zinc blende CdTe, native cadmium interstitial by hybrid DFT (HSE06) (remark: further charges may be stable) -> ZPL for capture of a valence-band hole (initial charge state +1) 1.39 eV, lattice relaxation energy for hole capture by the +1 charge state 0.64 eV, vertical emission energy for radiative hole capture by the +1 state 0.74 eV, FWHM at 300 K of the luminescence from hole capture by a centre of charge +1 0.43 eV
BaLa2ZnS5 (I4/mcm), V on Zn's site by r²SCAN with HSE06 band edges (remark: further charges may be stable) -> ZPL for capture of a valence-band hole (initial charge state 0) 1.47 eV, lattice relaxation energy for hole capture by the 0 charge state 0.22 eV, vertical emission energy for radiative hole capture by the 0 state 1.25 eV, FWHM at 300 K of the luminescence from hole capture by a centre of charge 0 0.25 eV
alpha-BaZn$_{2}$As$_{2}$ (Pnma), native zinc interstitial by r²SCAN with HSE06 band edges (remark: further charges may be stable) -> ZPL for capture of a valence-band hole (initial charge state +1) 0.48 eV, lattice relaxation energy for hole capture by the +1 charge state 0.28 eV, average phonon energy for hole capture in charge state +1 18 meV, lower bound on the electron–phonon coupling strength (Huang–Rhys S) for hole capture at defect charge +1 15.7, classical NMP hole-capture barrier (initial charge state +1) 0.03 eV
zinc-blende ZnS (F-43m), Ge on S's site by DD-RSH-CAM -> zero-phonon line energy E$_{ZPL}$ for capture of an electron by the defect with charge +1 2.23 eV, relaxation energy E$_{rel}$ (electron capture, initial charge +1) 0.67 eV, mean phonon energy of the q → q − 1 electron-capture transition with q = +1 24 meV, lower bound on the HR factor for electron capture at charge +1 27.3, classical electron capture barrier for charge state +1 0.91 eV, photoluminescence peak energy for radiative recombination of a conduction-band electron with the defect in charge state +1 1.56 eV
h-BN (P6$_{3}$/mmc), interstitial tantalum by hybrid DFT (HSE06) -> ZPL for capture of a valence-band hole (initial charge state 0) 2.98 eV, lattice relaxation energy for hole capture by the 0 charge state 0.49 eV, average phonon energy for hole capture in charge state 0 111 meV, lower bound on the electron–phonon coupling strength (Huang–Rhys S) for hole capture at defect charge 0 4.4, classical NMP hole-capture barrier (initial charge state 0) 3.14 eV, vertical emission energy for radiative hole capture by the 0 state 2.49 eV
Y$_{3}$InO$_{6}$ (R-3), substitutional nitrogen on the oxygen site, 18f lattice site located at 0.03, 0.21, 0.4 by r²SCAN with HSE06 band edges -> zero-phonon line energy E$_{ZPL}$ for capture of an electron by the defect with charge 0 2.92 eV, relaxation energy E$_{rel}$ (electron capture, initial charge 0) 0.92 eV, mean phonon energy of the q → q − 1 electron-capture transition with q = 0 50 meV, lower bound on the HR factor for electron capture at charge 0 18.5, photoluminescence peak energy for radiative recombination of a conduction-band electron with the defect in charge state 0 2.00 eV
monoclinic ZrO2 (P21/c), interstitial Cl by DD-RSH-CAM (remark: further charges may be stable) -> zero-phonon line energy E$_{ZPL}$ for capture of an electron by the defect with charge 0 3.53 eV, relaxation energy E$_{rel}$ (electron capture, initial charge 0) 1.58 eV, mean phonon energy of the q → q − 1 electron-capture transition with q = 0 49 meV, lower bound on the HR factor for electron capture at charge 0 32.0, classical electron capture barrier for charge state 0 0.60 eV, photoluminescence peak energy for radiative recombination of a conduction-band electron with the defect in charge state 0 1.95 eV
ZnBaTe2O7 (#40), carbon on the oxygen site, Wyckoff site 4b, x = 0.25, y = 0.48, z = 0.97 by r²SCAN with HSE06 band edges (remark: further charges may be stable) -> ZPL for capture of a valence-band hole (initial charge state 0) 1.97 eV, lattice relaxation energy for hole capture by the 0 charge state 0.72 eV, average phonon energy for hole capture in charge state 0 44 meV, lower bound on the electron–phonon coupling strength (Huang–Rhys S) for hole capture at defect charge 0 16.6, classical NMP hole-capture barrier (initial charge state 0) 0.54 eV, vertical emission energy for radiative hole capture by the 0 state 1.24 eV
Sr$_{2}$CuO$_{2}$Br (R-3m), substitutional fluorine on the oxygen site by r²SCAN with HSE06 band edges -> ZPL for capture of a valence-band hole (initial charge state 0) 2.95 eV, lattice relaxation energy for hole capture by the 0 charge state 0.96 eV, vertical emission energy for radiative hole capture by the 0 state 1.99 eV, FWHM at 300 K of the luminescence from hole capture by a centre of charge 0 0.55 eV
ordered MgBr$_{0.5}$Cl$_{1.5}$ (R-3m), antisite bromine on the chlorine sublattice by r²SCAN+rVV10 with HSE06 band edges -> zero-phonon line energy E$_{ZPL}$ for capture of an electron by the defect with charge +1 5.72 eV, relaxation energy E$_{rel}$ (electron capture, initial charge +1) 1.16 eV, mean phonon energy of the q → q − 1 electron-capture transition with q = +1 26 meV, lower bound on the HR factor for electron capture at charge +1 44.7, classical electron capture barrier for charge state +1 4.46 eV, photoluminescence peak energy for radiative recombination of a conduction-band electron with the defect in charge state +1 4.56 eV
InGa2As3 (Cc), As on Ga's site, site 4a at 0.0 0.42 -0.0 by r²SCAN+rVV10 with HSE06 band edges -> zero-phonon line energy E$_{ZPL}$ for capture of an electron by the defect with charge +2 0.59 eV, relaxation energy E$_{rel}$ (electron capture, initial charge +2) 0.18 eV, mean phonon energy of the q → q − 1 electron-capture transition with q = +2 22 meV, lower bound on the HR factor for electron capture at charge +2 8.5, classical electron capture barrier for charge state +2 0.23 eV, photoluminescence peak energy for radiative recombination of a conduction-band electron with the defect in charge state +2 0.41 eV
CaGe(BO$_{3}$)$_{2}$ (R-3), substitutional antimony on the germanium site by r²SCAN with HSE06 band edges -> ZPL for capture of a valence-band hole (initial charge state -1) 4.18 eV, lattice relaxation energy for hole capture by the -1 charge state 1.49 eV, average phonon energy for hole capture in charge state -1 75 meV, lower bound on the electron–phonon coupling strength (Huang–Rhys S) for hole capture at defect charge -1 19.9, vertical emission energy for radiative hole capture by the -1 state 2.69 eV
Ca(SCN)$_{2}$ (C2/c), substitutional phosphorus on the sulfur site by r²SCAN with HSE06 band edges -> zero-phonon line energy E$_{ZPL}$ for capture of an electron by the defect with charge 0 2.44 eV, relaxation energy E$_{rel}$ (electron capture, initial charge 0) 0.61 eV, mean phonon energy of the q → q − 1 electron-capture transition with q = 0 102 meV, lower bound on the HR factor for electron capture at charge 0 6.0, classical electron capture barrier for charge state 0 1.36 eV, photoluminescence peak energy for radiative recombination of a conduction-band electron with the defect in charge state 0 1.82 eV
Ga$_{2}$TeSe$_{2}$ (I4$_{1}$md), antisite selenium on the gallium sublattice by r²SCAN+rVV10 with HSE06 band edges (remark: further charges may be stable) -> zero-phonon line energy E$_{ZPL}$ for capture of an electron by the defect with charge 0 1.57 eV, relaxation energy E$_{rel}$ (electron capture, initial charge 0) 0.48 eV, mean phonon energy of the q → q − 1 electron-capture transition with q = 0 19 meV, lower bound on the HR factor for electron capture at charge 0 25.9, classical electron capture barrier for charge state 0 0.61 eV, photoluminescence peak energy for radiative recombination of a conduction-band electron with the defect in charge state 0 1.09 eV
ZnBe$_{3}$Te$_{4}$ (P-43m), substitutional fluorine on the tellurium site by r²SCAN with HSE06 band edges -> zero-phonon line energy E$_{ZPL}$ for capture of an electron by the defect with charge 0 1.71 eV, relaxation energy E$_{rel}$ (electron capture, initial charge 0) 1.36 eV, mean phonon energy of the q → q − 1 electron-capture transition with q = 0 16 meV, lower bound on the HR factor for electron capture at charge 0 85.8, classical electron capture barrier for charge state 0 0.02 eV
SrSc$_{2}$F$_{8}$ (C2/m), substitutional lithium on the strontium site by r²SCAN with HSE06 band edges (remark: further charges may be stable) -> zero-phonon line energy E$_{ZPL}$ for capture of an electron by the defect with charge 0 5.42 eV, relaxation energy E$_{rel}$ (electron capture, initial charge 0) 3.19 eV, photoluminescence peak energy for radiative recombination of a conduction-band electron with the defect in charge state 0 2.24 eV, PL FWHM (300 K, electron capture, initial charge 0) 1.00 eV
T-YNbO$_{4}$, substitutional chlorine on the oxygen site by r²SCAN with HSE06 band edges -> ZPL for capture of a valence-band hole (initial charge state 0) 3.86 eV, lattice relaxation energy for hole capture by the 0 charge state 0.83 eV, average phonon energy for hole capture in charge state 0 77 meV, lower bound on the electron–phonon coupling strength (Huang–Rhys S) for hole capture at defect charge 0 10.8, classical NMP hole-capture barrier (initial charge state 0) 2.74 eV, vertical emission energy for radiative hole capture by the 0 state 3.02 eV
Ca$_{5}$Sn$_{2}$As$_{6}$ (Pbam), native tin interstitial by r²SCAN+rVV10 with HSE06 band edges -> ZPL for capture of a valence-band hole (initial charge state +1) 0.40 eV, lattice relaxation energy for hole capture by the +1 charge state 0.62 eV
RbKS (Pnma), vacant sulfur site by r²SCAN+rVV10 with HSE06 band edges (remark: further charges may be stable) -> zero-phonon line energy E$_{ZPL}$ for capture of an electron by the defect with charge +2 2.28 eV, relaxation energy E$_{rel}$ (electron capture, initial charge +2) 0.52 eV, mean phonon energy of the q → q − 1 electron-capture transition with q = +2 18 meV, lower bound on the HR factor for electron capture at charge +2 29.3, classical electron capture barrier for charge state +2 1.50 eV, photoluminescence peak energy for radiative recombination of a conduction-band electron with the defect in charge state +2 1.77 eV
Sr$_{6}$SnO$_{8}$ (Fm-3m), substitutional nitrogen on the oxygen site, 24e (0.21, 0, 0) by r²SCAN with HSE06 band edges (remark: further charges may be stable) -> ZPL for capture of a valence-band hole (initial charge state -1) 2.63 eV, lattice relaxation energy for hole capture by the -1 charge state 0.93 eV, average phonon energy for hole capture in charge state -1 45 meV, lower bound on the electron–phonon coupling strength (Huang–Rhys S) for hole capture at defect charge -1 20.4, classical NMP hole-capture barrier (initial charge state -1) 0.77 eV, vertical emission energy for radiative hole capture by the -1 state 1.70 eV
wurtzite ZnO (P63mc), P on O's site by hybrid DFT (HSE06) -> ZPL for capture of a valence-band hole (initial charge state -1) 1.74 eV, average phonon energy for hole capture in charge state -1 53 meV
ordered GeSe$_{0.875}$S$_{0.125}$ (P-1), substitutional cobalt on the germanium site, crystallographic site 2i, (x, y, z) = (0.33, 0.73, 0.63) by hybrid DFT (HSE06) -> ZPL for capture of a valence-band hole (initial charge state -1) 0.95 eV, lattice relaxation energy for hole capture by the -1 charge state 0.19 eV, average phonon energy for hole capture in charge state -1 21 meV, lower bound on the electron–phonon coupling strength (Huang–Rhys S) for hole capture at defect charge -1 8.8, classical NMP hole-capture barrier (initial charge state -1) 0.78 eV, vertical emission energy for radiative hole capture by the -1 state 0.76 eV
Rb$_{4}$Th$_{2}$(P$_{2}$Se$_{6}$)$_{3}$ (P-1), vacant rubidium site, crystallographic site 2i, (x, y, z) = (0.3, 0.83, 0.65) by r²SCAN+rVV10 with HSE06 band edges (remark: further charges may be stable) -> zero-phonon line energy E$_{ZPL}$ for capture of an electron by the defect with charge 0 1.73 eV, relaxation energy E$_{rel}$ (electron capture, initial charge 0) 0.57 eV, mean phonon energy of the q → q − 1 electron-capture transition with q = 0 27 meV, lower bound on the HR factor for electron capture at charge 0 21.1, classical electron capture barrier for charge state 0 0.59 eV, photoluminescence peak energy for radiative recombination of a conduction-band electron with the defect in charge state 0 1.16 eV
CuAu-ordered Ga$_{0.5}$Al$_{0.5}$As, vacant arsenic site by hybrid DFT (HSE06) -> ZPL for capture of a valence-band hole (initial charge state 0) 1.12 eV, lattice relaxation energy for hole capture by the 0 charge state 0.42 eV, average phonon energy for hole capture in charge state 0 21 meV, lower bound on the electron–phonon coupling strength (Huang–Rhys S) for hole capture at defect charge 0 20.1, classical NMP hole-capture barrier (initial charge state 0) 0.29 eV, vertical emission energy for radiative hole capture by the 0 state 0.70 eV